First-principles data

With GGA-PBEsol, we obtain for Ag2SnF6 (space group P-31m) (remark: without LO-TO splitting) an ω_max(Γ) of 528 cm^-1.

With GGA-PBEsol, we obtain for CdY2GaO (space group P4/mmm) (remark: without LO-TO splitting) an ω_max(Γ) of 404 cm^-1.

With HSE, we obtain for BaCa₂MgO (space group P4/mmm) (remark: without LO-TO splitting) an ω_max(Γ) of 238 cm^-1.

With PET-OMat-S (machine-learned potential), we obtain for Cd₃Be₂Te₅ (space group Imm2) (remark: without LO-TO splitting) an ω_max(Γ) of 430 cm^-1.

With r2SCAN+D3(BJ), we obtain for BNbO4 (space group F-43m) (+1% biaxial strain in the (001) plane) (remark: without LO-TO splitting) an ω_max(Γ) of 1130 cm^-1.

With r²SCAN, we obtain for Ta₄W (space group R3̄m) (-3% uniaxial deformation along [112̄0]) (remark: without LO-TO splitting) an ω_max(Γ) of 179 cm^-1.

Calculations on La₂PdCu (space group Amm2) with GGA-PBEsol (remark: without LO-TO splitting) yield an ω_max(Γ) of 132 cm^-1.

Calculations on VPtGa₂ (space group P4/mmm) with PET-OMat-S (machine-learned potential) (remark: without LO-TO splitting) yield an ω_max(Γ) of 252 cm^-1.

Calculations on InGaBi₂S₂ (space group Cm) (applied [001]–[010] shear of +2.25%) with r2SCAN+D3(BJ) (remark: without LO-TO splitting) yield an ω_max(Γ) of 293 cm^-1.

Calculations on TaMoCN (space group P3̄m1) with PET-MAD-S 1.6 (machine-learned potential) (remark: without LO-TO splitting) yield an ω_max(Γ) of 592 cm^-1.

Calculations on HgMn₆S₇ (space group I4̄m2) with MACE-MPA-0 (machine-learned potential) (remark: without LO-TO splitting) yield an ω_max(Γ) of 265 cm^-1.

With r²SCAN, we obtain for Na₈SF₆ (space group R3̄) (at the lattice parameters of Ag₈SF₆) (remark: without LO-TO splitting) an ω_max(Γ) of 355 cm^-1.

With MACE-MPA-0 (machine-learned potential), we obtain for Zr₃NbAg₂ (space group P4/mmm) (remark: without LO-TO splitting) an ω_max(Γ) of 180 cm^-1.

Calculations on Ba₂SrCaS₄ (space group Cmmm) with r²SCAN (remark: without LO-TO splitting) yield an ω_max(Γ) of 267 cm^-1.

Calculations on ordered In₀.₈₇₅Al₀.₁₂₅Sb (space group Pmm2) with PET-OMAD-S (machine-learned potential) (remark: doubtful: this method may have relaxed the cell to another structure than the given one; without LO-TO splitting) yield an ω_max(Γ) of 152 cm^-1.

With HSE06+D3, we obtain for ZrS₂Br₂ (space group C2/m) ((001) in-plane biaxial strain of +1%) (remark: without LO-TO splitting) an ω_max(Γ) of 575 cm^-1.

Calculations on BaAg₆Se₄ (space group I4/mmm) with r²SCAN (remark: has imaginary modes; without LO-TO splitting) yield an ω_max(Γ) of 169 cm^-1.

Calculations on double perovskite Sr₂AlNbO₆ ((110) in-plane biaxial strain of +1%) with GGA-PBEsol (remark: without LO-TO splitting) yield an ω_max(Γ) of 823 cm^-1.

With r²SCAN, we obtain for Al₄PAsSb₂ (space group R3m) (remark: without LO-TO splitting) an ω_max(Γ) of 424 cm^-1.

Calculations on In₂Ga₂PSb₃ (space group P4̄m2) with GGA-PBEsol (remark: without LO-TO splitting) yield an ω_max(Γ) of 287 cm^-1.

With GGA-PBEsol, we obtain for LuTaO₄ (space group I4₁/a) (remark: without LO-TO splitting) an ω_max(Γ) of 797 cm^-1.

Calculations on Sc₂S₂Te (space group Immm) with GGA-PBEsol (remark: without LO-TO splitting) yield an ω_max(Γ) of 331 cm^-1.

With GGA-PBEsol, we obtain for MgCdSc8Zr2 (space group I4/mmm) (+0.8% biaxial strain in the (110) plane) (remark: without LO-TO splitting) an ω_max(Γ) of 255 cm^-1.

Calculations on Y₃O₄Cl (space group Cmcm) with r²SCAN (remark: without LO-TO splitting) yield an ω_max(Γ) of 607 cm^-1.